Computed values

When positive charge carriers (holes) in PdSe₆Br₂ (No. 2) is calculated with r2SCAN+SOC (remark: The undoped crystal's own electrons and holes change the coefficient by 10 μV/K or more up to 10¹⁹ per cm³ at 900 K, and the second set's often at heavier doping and lower temperature too. Those values hang on the gap, and on giving electrons and holes the same relaxation time. r2SCAN usually makes a gap too narrow. HSE06 gives these bands a gap of 1.60 eV), the peak τ-scaled power factor σS²/τ at 300 K is 5.4 ×10¹⁰ W/(m K² s), the peak τ-scaled power factor σS²/τ at 600 K is 14 ×10¹⁰ W/(m K² s) and the peak τ-scaled power factor σS²/τ at 900 K is 22 ×10¹⁰ W/(m K² s).
When ZnAlPS (No. 160) (compare: mixture) is calculated with RPBE against the same mixture relaxed again, the RPBE energy relative to the mixture of competing phases is -8 meV atom⁻¹.
When D023 Pd₃In is calculated with r2SCAN, the enthalpy of formation is -0.50 eV/atom.
We ran r2SCAN+rVV10 with HSE06 band edges on F-43m GaP(110) on P63/mmc CuAlO2(10-10) and found that its valence-band offset (GaP minus CuAlO₂) is 0.82 eV and its conduction-band offset (GaP minus CuAlO₂) is -0.47 eV.
We ran EAM (force field) on MoWCo8Pt2 (P-4m2) (1 + 1 superlattice) and found that its volume is 12.6 A^3/atom.
When KIn(TeO₃)₂ (No. 62) is calculated with revPBE+D3, the enthalpy of formation is -1.32 eV/atom.
We ran HSE06 on C on Sb's site in GaAlSb2 (I-42d) and found that its acceptor level (0/−) above Ev is 0.02 eV and its acceptor level (0/−) below Ec is 1.39 eV.
When Rb₂CaMnI₆ (No. 148) is calculated with r2SCAN+U+rVV10, the mh* (ab plane) is 4.2 m_0 and the mh* along c is 1.6 m_0.
In experiments on MgSe (Fm-3m), the formation enthalpy is -272.3 kJ/mol (rocksalt, 298 K). We ran r2SCAN+rVV10 on rock-salt MgSe (No. 225) and found that its enthalpy of formation is -1.47 eV/atom.
When Fe2Pt3Ag (P4/mmm) is calculated with r2SCAN, the compression modulus is 191 GPa.
We ran HSE06+SOC on electrons in Cs2PdI2Cl4 (I4/mmm) and found that its maximum S²σ/τ at 300 K for abs(S) ≥ 100 μV/K is 20 ×10¹⁰ W/(m K² s).
We ran r2SCAN+rVV10 shifted to the HSE06 gap on Bi₂Te₇Cl₈ (No. 2) and found that its calculated optical absorption onset relative to Eg is 0.00 eV, its absorption threshold for vertical transitions at α = 10 μm⁻¹ is 2.16 eV, its direct absorption coefficient at 589 nm is 6.5 per μm and its photovoltaic efficiency limit of a 0.5 μm film from direct optical transitions is 30.2 %.
We ran r2SCAN on Dy₂Ir₃Al(112̄3) (No. 166) and found that its work function is 3.83 eV.
We ran r2SCAN on monoclinic CoSb₂ (No. 14) and found that its stiffness coefficient c46 is -25.4 GPa.
When the (100) surface of Y3Ni4P4 (Immm) is calculated with r2SCAN (remark: on (100), N next to Ni and Y, H to P), the NH₃ dissociated-state energy with the fragments next to each other (r2SCAN meta-GGA) is -0.33 eV.
When Ba₂IrO₅(101) (No. 62) (outermost layer 2 O, subsurface Ba) is calculated with r2SCAN, the surface energy γ is 0.59 J m-2.